First-principles data

Crystal	Symmetry	Functional	Result
rhombohedral La8Mg2P3S6	R-3m	DFT-PBEsol	cell volume (hexagonal axes) 1367 Å³; number of atoms in the cell 57
orthorhombic cesium manganese vanadium fluoride (CsMnVF6)	Imma	PBE+U	cell volume V 632.9 Å³; number of formula units Z 4
monoclinic TiS2 (titanium disulfide)	C2/m	GFN1-xTB (tight binding)	cell volume (24 atoms) 504.7 Å³
trigonal Ge3C	P3m1	DFT-r2SCAN	volume of the conventional unit cell 68.90 Å³; number of formula units Z 1
tetragonal silver copper phosphide (AgCu5P)	P4/mmm	DFT (LDA)	cell volume (7 atoms) 87.47 Å³
monoclinic SbNO	Cc	rev-vdW-DF2	conventional cell volume 236.2 Å³; number of formula units Z 4
triclinic strontium ruthenium oxide (Sr16Ru15O48)	P-1	DFT-r2SCAN	volume of the unit cell 970.1 Å³; number of formula units Z 1
cubic intermetallic La3Sn	Pm-3m	r²SCAN+rVV10	unit-cell volume 125.8 Å³; number of formula units Z 1